DFT results

Task: estimate the r2SCAN result for the (121) surface of tetragonal Au$_2$O$_4$Sr in I4$_1$/a (top layer Au, then O, from the bulk band edges).
Answer: surface ionization energy 6.10 eV

Q: What does r2SCAN+rVV10 give for monoclinic C$_{13}$H$_{10}$N$_2$O$_4$ in P2$_1$?
A: The avg. Bader charge (C) is 0.24 e, the avg. Bader charge (H) is 0.13 e, the avg. Bader charge (O) is -0.86 e and the avg. Bader charge (N) is -0.48 e.